Calculated properties

| crystal | symmetry | case | theory | remark | result | measured |
|---|---|---|---|---|---|---|
| monoclinic Ba3CuPtO6 | C2/c, no. 15 | - | r2SCAN+U | - | formation energy -2.11 eV per atom | - |
| monoclinic MnPd6Cu2 | C2/m, no. 12 | - | r2SCAN | - | formation energy -0.14 eV per atom | - |
| lithium fluoride | - | - | HSE06 | - | formation energy -3.06 eV per atom | formation enthalpy -616 kJ/mol (298 K) |
| Bi4STeSe4 | Cm | - | HSE06+D3 | - | density 7.333 g/cm³; mean distance to the nearest neighbour 2.860 Å; lattice constant a 20.05 Å; lattice constant b 4.151 Å; lattice constant c 7.179 Å; β of the conventional cell 96.40 ° | - |
| orthorhombic aluminium arsenite | Pnma, no. 62 | - | HSE06 | - | calculated band gap 4.83 eV | - |
| tetragonal La3Cu2AmO8 | P4mm, no. 99 | - | r2SCAN | - | magnetisation 0.32 T; spin polarisation at Fermi level 72 % | - |
| monoclinic MgCr2Pd8 | C2/m, no. 12 | - | r2SCAN | - | elastic constant (C44) 84.2 GPa; elastic constant (C55) 41.7 GPa; elastic constant (C66) 83.8 GPa; elastic constant (C15) -16.1 GPa; elastic constant (C25) 2.6 GPa; elastic constant (C35) 18.5 GPa | - |
| tetragonal Zn4BeS5 | I-4, no. 82 | - | r2SCAN | - | shear modulus 41 GPa; Young's modulus 105 GPa | - |
| monoclinic Ca3CePu2N6 | C2/m, no. 12 | - | r2SCAN | - | other spins edge below the valence band top 1.17 eV; other spins edge above the conduction band bottom 0.33 eV | - |
| alpha-LiGaO2 | R-3m | - | r2SCAN | - | isochoric specific heat at 298 K 0.697 J/(g K) | - |
| orthorhombic Ba2TmInSe5 | Cmc21, no. 36 | - | r2SCAN+rVV10 | - | shear modulus 23.6 GPa; Young's modulus 59.5 GPa; Poisson ratio 0.26; density 5.99 g/cm³; hydrostatic bulk modulus 40.3 GPa; universal anisotropy index 0.46 | - |
| CaZnMnF6 | P-31c | - | r2SCAN+U | - | distance to the next valence band of its spin 0.00 eV | - |
| triclinic C2F6O3 | P-1, no. 2 | - | rVV10 | - | lowest optical phonon at the zone centre (negative if imaginary) 35.67 cm⁻¹ | - |
| rhombohedral TiVMo2O6 | R3, no. 146 | under uniaxial strain of -1% in the [0001] direction | r2SCAN | - | mean transverse strain 0.461 % | - |
| amorphous In2O3 | - | interstitial Cu, mean over sites | r2SCAN | the same calculation in HSE06 failed its lab check; a learned potential made the glass | transition level above valence band (+3/+2) 0.27 eV; transition level above valence band (+2/+1) 1.26 eV | - |
| rhombohedral InF3(10-14) grown on cubic ZnTe(110) | - | - | r2SCAN+rVV10 | - | work of separation 0.80 J/m²; shortest distance across 2.01 Å; interface dipole 1.21 eV | - |